With r²SCAN+SOC, we obtain for the neutral C interstitial (Cᵢ) in LaRhPdSbAs (P4/nmm) (30-atom cell, μi = μi(pure element)) (remark: doubtful: it includes the strain energy of another functional's geometry) an E_form of 3.0 eV. Calculations on a neutral S-site vacancy (V_{S}) in HfZrTaS₆ (P312) (27-atom cell, μi = μi(pure element)) with r²SCAN+D3(BJ) yield an E_form of 3.7 eV. With SG4, we obtain for neutral antisite Si on the In sublattice (Si_{In}) in Zr₄InSiC₂ (P6̄m2) (32-atom cell, μi = μi(pure element)) (remark: doubtful: it includes the strain energy of another functional's geometry) an E_form of 0.2 eV. With PET-OMat-S (machine-learned potential), we obtain for a neutral N-site vacancy (V_{N}) (site 4 of 6) in ZrTiN₂ (P4mm) (48-atom cell, μi = μi(pure element)) an E_form of 3.3 eV. With hybrid DFT (HSE06), we obtain for a neutral Cl-site vacancy (V_{Cl}) (site 1 of 2) in Na₂LiScCl₆ (R3) (40-atom cell, μi = μi(pure element)) (remark: doubtful: it includes the strain energy of another functional's geometry) an E_form of 4.2 eV. With hybrid DFT (HSE06), we obtain for the neutral O interstitial (Oᵢ) in In₃Ga₂Al₃P₈ (Pm) (32-atom cell, μi = μi(pure element)) (remark: doubtful: it includes the strain energy of another functional's geometry) an E_form of -1.9 eV. With SevenNet-0 (machine-learned potential), we obtain for the neutral F interstitial (Fᵢ) in In₃PAs₂ (P6₃mc) (36-atom cell, μi = μi(pure element)) an E_form of -2.6 eV. With DFT (r2SCAN), we obtain for a neutral N-site vacancy (V_{N}) (site 3 of 5) in Hf₃Zr₂N₅ (Cm) (30-atom cell, μi = μi(pure element)) an E_form of 3.7 eV. Calculations on the neutral H interstitial (Hᵢ) in Y₂ScGaN₄ (C2/m) (32-atom cell, μi = μi(pure element)) with r²SCAN+D3(BJ) (remark: doubtful: it includes the strain energy of another functional's geometry) yield an E_form of 0.3 eV. With DFT (r2SCAN), we obtain for a neutral Zn vacancy in FeZn13 (C2/m) (site 8j at 0.08 0.29 0.81, Zn-rich) an E_form of 0.5 eV. Calculations on a neutral P-site vacancy (V_{P}) in Ga₄N₃P (I4̄2m) (32-atom cell, μi = μi(pure element)) with MACE-MPA-0 (machine-learned potential) yield an E_form of 1.7 eV. Calculations on a neutral Zr-site vacancy (V_{Zr}) (8-fold site) in Ni₂Zr₃Ge₄ (C2/m) (27-atom cell, μi = μi(pure element)) with DFT (r2SCAN) yield an E_form of 2.5 eV. With DFT-PBEsol, we obtain for a neutral Bi-site vacancy (V_{Bi}) in BaCaBiBr (R3̄m) (32-atom cell, μi = μi(pure element)) an E_form of 3.5 eV. Calculations on a neutral Ni-site vacancy (V_{Ni}) in dinickel boride (Fm3̄m) (supercell size: 24 atoms, chemical potential limit: B-rich) with hybrid DFT (HSE06) (remark: doubtful: it includes the strain energy of another functional's geometry) yield an E_form of 1.4 eV. Calculations on a neutral Hf-site vacancy (V_{Hf}) in Ni₂HfSb (P6₃/mmc) (Hf-rich regime) with DFT (r2SCAN) yield an E_form of 3.4 eV. Calculations on a neutral Fe vacancy in Mg2FeCo3 (R-3m) (24-atom cell, from the pure elements) with hybrid DFT (HSE06) (remark: doubtful: it includes the strain energy of another functional's geometry) yield an E_form of 1.5 eV. With hybrid DFT (HSE06), we obtain for a neutral Ge interstitial in Ge2Sb4STe7 (Pm) (28-atom cell, from the pure elements) (remark: doubtful: it includes the strain energy of another functional's geometry) an E_form of 1.8 eV. With DFT (r2SCAN), we obtain for a neutral Si-site vacancy (V_{Si}) (site 3 of 5) in Ge₅Si₇ (P2) (supercell size: 48 atoms, chemical potential limit: Ge-rich) an E_form of 3.4 eV. Calculations on a neutral Sb-site vacancy (V_{Sb}) in Ca₃SbO₆ (R3̄) (Sb-rich growth, Wyckoff site 3b at x = 0, y = 0, z = 0.5) with DFT (r2SCAN) yield an E_form of 6.3 eV. Calculations on a neutral Ti-site vacancy (V_{Ti}) in Ti₆PdSn (Pm3̄) (32-atom cell, μi = μi(pure element)) with hybrid DFT (HSE06) (remark: doubtful: it includes the strain energy of another functional's geometry) yield an E_form of 2.7 eV. Calculations on the neutral Cu interstitial (Cuᵢ) in CsMnO₆At (P312) (27-atom cell, μi = μi(pure element)) with DFT-PBEsol yield an E_form of 2.0 eV. With r²SCAN+U, we obtain for a neutral O-site vacancy (V_{O}) in Sr₂Ti₆O₁₃ (C2/m) (Wyckoff 2a, (x, y, z) = (0, 0, 0), O-rich chemical potentials) an E_form of 5.7 eV. Calculations on a neutral As vacancy in chalcopyrite InAlAs2 (I-42d) (As-rich) with r²SCAN+rVV10 yield an E_form of 3.7 eV. Calculations on a neutral S-site vacancy (V_{S}) in ScSbS₃ (R3̄) (S-rich regime) with r²SCAN+rVV10 yield an E_form of 2.6 eV. Calculations on neutral interstitial Zr (Zrᵢ) in Zr₂Sn (I4/mmm) (supercell size: 27 atoms, chemical potential limit: Sn-rich) with DFT (LDA) (remark: doubtful: it includes the strain energy of another functional's geometry) yield an E_form of 4.3 eV. With vdW-DF-cx, we obtain for neutral antisite Pd on the Mo sublattice (Pd_{Mo}) in PdMoP₂ (P6₃/mmc) (32-atom cell, μi = μi(pure element)) (remark: doubtful: it includes the strain energy of another functional's geometry) an E_form of 2.1 eV. With hybrid DFT (HSE06), we obtain for a neutral Cl-site vacancy (V_{Cl}) in potassium hexachloromanganate(II) (Im3̄m) (44-atom cell, μi = μi(pure element)) (remark: doubtful: it includes the strain energy of another functional's geometry) an E_form of 4.4 eV. Calculations on a neutral Co vacancy in CrCoP (Pnma) (Co-rich) with DFT (r2SCAN) yield an E_form of 0.9 eV. With PET-OMAD-S (machine-learned potential), we obtain for a neutral Mg-site vacancy (V_{Mg}) in MgZr₂Rh (P4mm) (32-atom cell, μi = μi(pure element)) an E_form of 2.1 eV. Calculations on a neutral Ag-site vacancy (V_{Ag}) in Pt₅Ag (P4/mmm) (supercell size: 24 atoms, chemical potential limit: Pt-rich) with r²SCAN+SOC (remark: doubtful: it includes the strain energy of another functional's geometry) yield an E_form of 1.4 eV. With DFT (r2SCAN), we obtain for a neutral Al-site vacancy (V_{Al}) in InGaAlAs₃ (P3m1) (24-atom cell, μi = μi(pure element)) (remark: doubtful) an E_form of 4.1 eV. Calculations on a neutral Zn vacancy in Sr3ZnCoO6 (C2/c) (Zn-rich) with r²SCAN+U yield an E_form of 5.1 eV.